DFT results

compound  space group  theory  result
C13H11BrO2  P21  r2SCAN + SOC  valence-band spin splitting Δ_v 2 meV; conduction band spin-splitting energy 0.00 meV
CuSc7Cl12  R-3  DFT-r2SCAN  net magnetization 0.00 μB per atom